Calculations on Na4GeS4 (P-421c) with r2SCAN yield a ΔE(VB1–VB2) of 0.00 eV. Calculations on the protactinium iridium sulfide PaIrS4 (Cccm) with r2SCAN yield a ΔE(VB1–VB2) of 0.03 eV. Calculations on the barium tungsten oxide Ba3WO6 (R-3) with r2SCAN yield a ΔE(VB1–VB2) of 0.00 eV. With r2SCAN, we obtain for AlBMg2O5 (Pbam) a ΔE(VB1–VB2) of 0.03 eV. Calculations on the zirconium tungsten molybdenum oxide ZrWMoO8 (R3) with r2SCAN yield a ΔE(VB1–VB2) of 0.01 eV. Calculations on the yttrium gold telluride YAuTe2 (Cm) with r²SCAN+rVV10 yield a ΔE(VB1–VB2) of 0.04 eV. With r2SCAN, we obtain for BaGaF5 (P21) a ΔE(VB1–VB2) of 0.00 eV. With r2SCAN, we obtain for the bismuth copper magnesium sulfide BiCuMgS3 (P21/m) a ΔE(VB1–VB2) of 0.35 eV. Calculations on Ba2Ca2BiSbSe (I4mm) with r²SCAN+rVV10 yield a ΔE(VB1–VB2) of 0.00 eV. With r²SCAN+rVV10, we obtain for the cesium beryllium gold sulfide CsBeAuS2 (Cmme) a ΔE(VB1–VB2) of 1.68 eV. Calculations on BaClNSr (R-3m) with r²SCAN+rVV10 yield a ΔE(VB1–VB2) of 0.01 eV. Calculations on the indium aluminum molybdenum oxide InAlMoO6 (P42nm) with r2SCAN yield a ΔE(VB1–VB2) of 0.27 eV. With r²SCAN+rVV10, we obtain for the potassium silver rhodium bromide K2AgRhBr6 (P-3m1) a ΔE(VB1–VB2) of 0.00 eV. With r2SCAN, we obtain for N2OTiZn2 (Cmc21) a ΔE(VB1–VB2) of 0.20 eV. With r²SCAN+rVV10, we obtain for C10H10Br2N6O2Zn (P21/m) a ΔE(VB1–VB2) of 0.00 eV. Calculations on BOS (P1) with r²SCAN+rVV10 yield a ΔE(VB1–VB2) of 2.86 eV.